Calculated properties

formula, space group, theory, remark, result
manganese titanium chloride MnTiCl6, "R-3, no. 148", HSE06+BSE, -, binding energy of the lowest direct exciton 0.665 eV; energy of the lowest bright exciton 2.246 eV; onset of strong absorption (10 per μm) 2.177 eV
Mg-Co-Al compound MgCoAl3, "Pnma, no. 62", r²SCAN, -, nearest neighbours (Co–Al) 2.36 Å; nearest neighbours (Mg–Co) 2.74 Å
thallium indium protactinium selenide Tl2InPaSe4, "P2/m, no. 10", r2SCAN+rVV10, -, plasma frequency 1.71 eV; rms Fermi velocity 2.82 ×10⁵ m/s; resistivity times mean free path 51.7 ×10⁻¹⁶ Ω m²; lowest plasma frequency 0.86 eV; highest plasma frequency 2.31 eV; resistivity times mean free path along best axis 28.2 ×10⁻¹⁶ Ω m²
Ba4Ru3PoO12, "C2/m, no. 12", r²SCAN, -, "electrons per atom (filled shells, O 2p) 5.0; band centre from the valence band top (filled shells, O 2p) -3.79 eV"
LiSrSbS3, "P2_1/c, no. 14", r²SCAN, -, elastic constant (C44) 22.0 GPa; elastic constant (C55) 11.9 GPa; elastic constant (C66) 15.7 GPa; elastic constant (C15) 1.1 GPa; elastic constant (C25) 0.9 GPa; elastic constant (C35) 3.0 GPa
TeSO4, "Cc, no. 9", r²SCAN, signs depend on the cell's orientation, ions' part of the Pockels coefficient (r11) -14.0 pm/V; ions' part of the Pockels coefficient (r53) -10.5 pm/V; ions' part of the Pockels coefficient (r51) -9.38 pm/V; ions' part of the Pockels coefficient (r13) -7.82 pm/V; ions' part of the Pockels coefficient (r31) -5.66 pm/V; ions' part of the Pockels coefficient (r21) -2.84 pm/V
MgGa6Sn, P4/mmm, r²SCAN, -, reflectance (450 nm) 90 %; reflectance (550 nm) 90 %; reflectance (633 nm) 89 %; reflectance (650 nm) 89 %
LuYN2, R-3m, r²SCAN, -, density 8.68 g/cm³; energy above competing phases 8 meV/atom; cohesive energy 6.51 eV/atom